At the DFT (r2SCAN) level, Sc3TeS (P21/m) shows an absorption of a small sphere in water (400 to 700 nm) of 24 μm²/μm³ and an absorption of a small sphere in water (700 to 1350 nm) of 7.4 μm²/μm³.
At the DFT (r2SCAN) level, BaCaPtGa (Amm2, #38) shows an absorption of a small sphere in water (400 to 700 nm) of 29 μm²/μm³ and an absorption of a small sphere in water (700 to 1350 nm) of 9.2 μm²/μm³.
At the DFT (r2SCAN) level, YZrCu (Cmcm, #63) shows an absorption of a small sphere in water (400 to 700 nm) of 18 μm²/μm³ and an absorption of a small sphere in water (700 to 1350 nm) of 5.7 μm²/μm³.
According to r2SCAN+rVV10, Ni2PtTe6 (C2/m, #12) has an absorption of a small sphere in water (400 to 700 nm) of 18 μm²/μm³ and an absorption of a small sphere in water (700 to 1350 nm) of 4.1 μm²/μm³.
At the DFT (r2SCAN) level, Pd5AuAs2 (Immm) shows an absorption of a small sphere in water (400 to 700 nm) of 21 μm²/μm³ and an absorption of a small sphere in water (700 to 1350 nm) of 4.8 μm²/μm³.
At the DFT (r2SCAN) level, YScPt4Si2 (Amm2) shows an absorption of a small sphere in water (400 to 700 nm) of 11 μm²/μm³ and an absorption of a small sphere in water (700 to 1350 nm) of 5.2 μm²/μm³.
According to DFT (r2SCAN), MgNiPdZn (F-43m, #216) has an absorption of a small sphere in water (400 to 700 nm) of 24 μm²/μm³ and an absorption of a small sphere in water (700 to 1350 nm) of 5.8 μm²/μm³.
According to DFT (r2SCAN), Sc2Fe3Ru (R-3m, #166) has an absorption of a small sphere in water (400 to 700 nm) of 14 μm²/μm³ and an absorption of a small sphere in water (700 to 1350 nm) of 3.7 μm²/μm³.
According to DFT (r2SCAN), V3Mn (Cmcm, #63) has an absorption of a small sphere in water (400 to 700 nm) of 10 μm²/μm³ and an absorption of a small sphere in water (700 to 1350 nm) of 4.8 μm²/μm³.
At the DFT (r2SCAN) level, La7Ru2Ge2 (Imm2, #44) shows an absorption of a small sphere in water (400 to 700 nm) of 13 μm²/μm³ and an absorption of a small sphere in water (700 to 1350 nm) of 4.0 μm²/μm³.
At the DFT (r2SCAN) level, LaPdAg (Pmma, #51) shows an absorption of a small sphere in water (400 to 700 nm) of 21 μm²/μm³ and an absorption of a small sphere in water (700 to 1350 nm) of 7.1 μm²/μm³.
At the DFT (r2SCAN) level, Hf4CN3 (R-3m, #166) shows an absorption of a small sphere in water (400 to 700 nm) of 53 μm²/μm³ and an absorption of a small sphere in water (700 to 1350 nm) of 1.1 μm²/μm³.